When CdMgSTe (space group Pmm2) (-0.75% biaxial strain in the (100) plane) is calculated with PET-OMAD-S+D3(BJ) (machine-learned potential), the average volume per atom is 27.1 Å^3/atom.